Computed values

According to r2SCAN+rVV10, trigonal PdHgCl$_6$ (space group P$\bar{3}$1c) has a conventional cell volume of 361.0 Å³ and a number of formula units Z of 2. According to r2SCAN, monoclinic MgSbSe$_2$Br (space group C2/m) has a conventional cell volume of 530.6 Å³, a number of atoms in the cell of 20 and a volume per atom of 26.53 Å³. At the MACE-MPA-0 (machine-learned potential) level, tetragonal SnZnSeTe (space group I$\bar{4}$m2) shows a conventional cell volume of 418.5 Å³, a number of atoms in the cell of 16 and a volume per atom of 26.16 Å³. According to MACE-MPA-0 (machine-learned potential), tetragonal ordered Si$_{0.5}$Ge$_{0.5}$O$_2$ (space group I$\bar{4}$m2) has a conventional cell volume of 230.2 Å³, a number of atoms in the cell of 12 and a volume per atom of 19.18 Å³. According to PET-OMat-S (machine-learned potential), trigonal Cu$_2$Au (space group P$\bar{3}$m1) has a conventional cell volume (Z = 1) of 42.67 Å³ and a volume per atom of 14.22 Å³. According to r2SCAN+rVV10, orthorhombic Sn$_2$SrICl$_5$ (space group Ama2) has a conventional cell volume (36 atoms) of 1017 Å³ and a volume per atom of 28.25 Å³. At the revPBE level, tetragonal Al$_3$NiLa (space group I4mm) shows a conventional cell volume of 197.9 Å³ and a number of formula units Z of 2. According to PBEsol, monoclinic Zn$_3$PbHgS$_3$Te$_2$ (space group Cm) has a conventional cell volume (20 atoms) of 514.3 Å³. According to r2SCAN+rVV10, monoclinic WTaAuTe$_5$ (space group C2/m) has a conventional cell volume (Z = 4) of 878.7 Å³. According to rigid-ion Morse (force field), cubic GeTiO$_4$ (space group F$\bar{4}$3m) has a conventional cell volume of 528.4 Å³, a number of formula units Z of 4 and a volume per atom of 22.02 Å³. According to LDA, monoclinic InBiNa$_2$S$_4$ (space group P2/m) has a conventional cell volume of 172.7 Å³, a number of formula units Z of 1 and a volume per atom of 21.59 Å³. At the r2SCAN level, CrFeAs (space group P-62m) shows a conventional cell volume of 130.7 Å³, a number of formula units Z of 3 and a volume per atom of 14.52 Å³. According to PBEsol, K2Ni4Te3Se (space group Amm2) has a conventional cell volume of 440.9 Å³ and a number of atoms in the cell of 20. At the SevenNet-l3i5 (machine-learned potential) level, rhombohedral InAgTi$_3$Zr$_3$ (space group R3) shows a conventional cell volume (hexagonal axes) of 479.1 Å³ and a number of atoms in the cell of 24. At the PET-MAD-S 1.6+D3(BJ) (machine-learned potential) level, tetragonal CdCaF$_4$ (space group P4/nmm) shows a conventional cell volume (12 atoms) of 163.3 Å³ and a volume per atom of 13.61 Å³. According to r2SCAN, monoclinic Hf$_2$Lu$_2$N$_3$ (space group C2/m) has a conventional cell volume (14 atoms) of 199.6 Å³. According to PBEsol, orthorhombic Bi$_2$InSc$_3$O$_4$ (space group Amm2) has a conventional cell volume of 349.3 Å³, a number of atoms in the cell of 20 and a volume per atom of 17.46 Å³. At the PBEsol level, cubic Fe$_4$N (space group Pm$\bar{3}$m) shows a conventional cell volume (Z = 1) of 50.21 Å³ and a volume per atom of 10.04 Å³. According to HSE06, Mn2W (space group C2/m) (remark: doubtful) has a conventional cell volume of 193.5 Å³ and a number of atoms in the cell of 12. According to PBEsol, Ag3Br2I (space group P-6m2) has a conventional cell volume of 148.1 Å³ and a number of atoms in the cell of 6. At the PBEsol level, rhombohedral Mg$_4$Hg$_3$Se$_7$ (space group R3) shows a conventional cell volume (hexagonal axes) of 1144 Å³ and a number of atoms in the cell of 42. According to r2SCAN+rVV10, tetragonal TbO$_4$N (space group P$\bar{4}$2$_1$m) has a conventional cell volume (12 atoms) of 150.0 Å³. According to PET-OMAD-S (machine-learned potential), Na3As-type K3As (space group P63/mmc) has a conventional cell volume of 291.9 Å³ and a number of formula units Z of 2. According to CHGNet 0.3.0 (machine-learned potential), KMoOsO6 (space group P-31m) has a conventional cell volume (18 atoms) of 285.5 Å³ and a volume per atom of 15.86 Å³. At the r2SCAN+rVV10 level, monoclinic Ag$_2$PdY$_3$ (space group C2/m) shows a conventional cell volume of 271.7 Å³ and a number of formula units Z of 2. According to PBEsol, tetragonal Hf$_2$LaKO$_6$ (space group I$\bar{4}$2m) has a conventional cell volume (Z = 2) of 270.4 Å³. According to r2SCAN+rVV10, monoclinic Ga$_2$ZnCl$_4$ (space group P2$_1$/c) has a conventional cell volume (Z = 4) of 752.1 Å³. According to r2SCAN, hexagonal OsCoTa (space group P6$_3$/mmc) has a conventional cell volume (Z = 2) of 82.62 Å³ and a volume per atom of 13.77 Å³. According to r2SCAN, hexagonal In$_3$Cu$_3$Pd$_2$ (space group P$\bar{6}$2m) has a conventional cell volume of 133.5 Å³ and a number of atoms in the cell of 8. According to optB88-vdW, tetragonal ordered Zr$_{0.5}$Ti$_{0.5}$Pd (space group P4/mmm) has a conventional cell volume of 68.82 Å³ and a number of atoms in the cell of 4. According to PET-OMAD-S (machine-learned potential), monoclinic VTa$_2$CN$_2$ (space group Pm) has a conventional cell volume of 64.18 Å³ and a number of atoms in the cell of 6. At the r2SCAN0 level, hexagonal TaLiO$_2$ (space group P6$_3$/mmc) shows a conventional cell volume (Z = 2) of 74.64 Å³ and a volume per atom of 9.330 Å³.